HfTiBr5Cl3 (P1, no. 1) by PET-OMAD-S+D3(BJ) (machine-learned potential) => volume of the unit cell 268.3 Å³, number of formula units Z 1
ZrSi3O8 (C2/m) by PBE => volume of the unit cell (Z = 2) 221.7 Å³
HfTiSi (P4/nmm, no. 129) by r²SCAN+SOC => volume of the unit cell (Z = 2) 102.5 Å³
AuTeBr7 (P-1, no. 2) by r²SCAN+rVV10 => volume of the unit cell 590.8 Å³, number of atoms in the cell 18, volume per atom 32.82 Å³
In2SeS (R3m, no. 160) by PBEsol+D3 => volume of the unit cell (hexagonal axes) 315.3 Å³, number of formula units Z 3
VCrAs2 (Pmc2_1, no. 26) by MACE-MPA-0 (machine-learned potential) => volume of the unit cell (8 atoms) 121.0 Å³
Co8Pd3 (C2/m, no. 12) by PBEsol => volume of the unit cell 256.5 Å³, number of formula units Z 2, volume per atom 11.66 Å³
Ca3CuSn2 (P4/mmm) by BEEF-vdW => volume of the unit cell (Z = 1) 163.2 Å³
LaCoGeN (P4/nmm) by r²SCAN => volume of the unit cell (8 atoms) 126.9 Å³
BaPbZr2O6 (Cm) by r²SCAN => volume of the unit cell (20 atoms) 295.7 Å³
Cd (cadmium) (Fm-3m, no. 225) by PBEsol => volume of the unit cell 82.69 Å³, number of atoms in the cell 4, volume per atom 20.67 Å³
Bi10Ge4O23 (P1, no. 1) by HSEsol => volume of the unit cell 555.0 Å³, number of formula units Z 1
CuAg5 (P4/nmm, no. 129) by r²SCAN => volume of the unit cell (12 atoms) 195.7 Å³
RbTbSe2 (R-3m, no. 166) by HSE06+D3 => volume of the unit cell (hexagonal axes, Z = 3) 350.3 Å³
VWMoPd (I4mm) by PET-OMat-S (machine-learned potential) => volume of the unit cell (Z = 8) 486.8 Å³, volume per atom 15.21 Å³
GaCrWO6 (P42nm) by r²SCAN+U => volume of the unit cell 186.8 Å³, number of formula units Z 2